With DFT-r2SCAN, we obtain for FeNi6Pd (P4/mmm) an energy above hull of 36 meV/atom, a cohesive energy of 4.63 eV/atom, a states at Fermi level of 0.81 per eV per atom, an unenhanced Sommerfeld coefficient of 15.28 mJ/(mol K²) and a density of 9.47 g/cm³.
Calculations on Ba2Zn4AlGe3 (P-4m2) with DFT-r2SCAN yield an energy above hull of 31 meV/atom, a cohesive energy of 2.93 eV/atom, a states at Fermi level of 0.24 per eV per atom, an unenhanced Sommerfeld coefficient of 5.6 mJ/(mol K²) and a density of 6.00 g/cm³.
Calculations on cubic MgNiCuZn (F-43m, cubic) with DFT-r2SCAN yield an energy above hull of 86 meV/atom, a cohesive energy of 3.05 eV/atom, a states at Fermi level of 0.39 per eV per atom, an unenhanced Sommerfeld coefficient of 3.68 mJ/(mol K²) and a density of 6.79 g/cm³.
Calculations on hexagonal Zr5Al3C (P6_3/mcm, hexagonal) with DFT-r2SCAN yield an energy above hull of 61 meV/atom, a cohesive energy of 5.77 eV/atom, a states at Fermi level of 0.69 per eV per atom, an unenhanced Sommerfeld coefficient of 14.67 mJ/(mol K²) and a density of 5.41 g/cm³.
With r²SCAN+rVV10, we obtain for tetragonal La5As4S (I4/mmm, tetragonal) an energy above hull of 14 meV/atom, a cohesive energy of 5.62 eV/atom, a states at Fermi level of 0.22 per eV per atom, an unenhanced Sommerfeld coefficient of 5.3 mJ/(mol K²) and a density of 5.95 g/cm³.
Calculations on tetragonal Ta2Mo (I4/mmm, tetragonal) with DFT-r2SCAN yield an energy above hull of 0.0 meV/atom, a cohesive energy of 7.34 eV/atom, a states at Fermi level of 0.92 per eV per atom, an unenhanced Sommerfeld coefficient of 6.48 mJ/(mol K²), a density of 14.81 g/cm³ and a formation energy with spin-orbit coupling of -0.165 eV/atom.
With DFT-r2SCAN, we obtain for Ti5Ga2As (Amm2) an energy above hull of 0.0 meV/atom, a cohesive energy of 4.68 eV/atom, a states at Fermi level of 0.58 per eV per atom, an unenhanced Sommerfeld coefficient of 11.04 mJ/(mol K²) and a density of 5.85 g/cm³.
With r²SCAN+U, we obtain for Fe2O3 (Pna21) a vibrational entropy (50 K) of 3.5 J/(mol K), a vibrational entropy (100 K) of 18.0 J/(mol K), a vibrational entropy (200 K) of 56.0 J/(mol K), a vibrational entropy (298 K) of 90.0 J/(mol K), a vibrational entropy (600 K) of 164.5 J/(mol K) and a vibrational entropy (1000 K) of 225.5 J/(mol K). As measured, Fe2O3 (R-3c) has a standard entropy of 87.9 J/(mol K) (298 K).
Calculations on hexagonal potassium trichloronickelate(II) (KNiCl3) (P6_3cm, hexagonal) with r²SCAN+U yield an isochoric heat capacity (50 K) of 45.0 J/(mol K), an isochoric heat capacity (100 K) of 85.0 J/(mol K), an isochoric heat capacity (200 K) of 111.5 J/(mol K), an isochoric heat capacity (298 K) of 118.5 J/(mol K), an isochoric heat capacity (600 K) of 123.0 J/(mol K) and an isochoric heat capacity (1000 K) of 124.0 J/(mol K).
With PBEsol+DMFT, we obtain for tetragonal VCo4Ga3 (I4/mmm, tetragonal) an electronic heat capacity coefficient γ of 51.800 mJ/(mol K²).
Calculations on hexagonal LaCuIn (P-62m, hexagonal) with DFT-r2SCAN yield an isochoric heat capacity (50 K) of 38.7 J/(mol K), an isochoric heat capacity (100 K) of 62.1 J/(mol K), an isochoric heat capacity (200 K) of 71.4 J/(mol K), an isochoric heat capacity (298 K) of 73.2 J/(mol K), an isochoric heat capacity (600 K) of 74.4 J/(mol K) and an isochoric heat capacity (1000 K) of 74.7 J/(mol K).
With r²SCAN+rVV10, we obtain for orthorhombic CsAgCl2 (Cmcm, orthorhombic) a vibrational entropy (50 K) of 42.8 J/(mol K), a vibrational entropy (100 K) of 91.2 J/(mol K), a vibrational entropy (200 K) of 152.8 J/(mol K), a vibrational entropy (298 K) of 190.8 J/(mol K), a vibrational entropy (600 K) of 259.6 J/(mol K) and a vibrational entropy (1000 K) of 310.4 J/(mol K).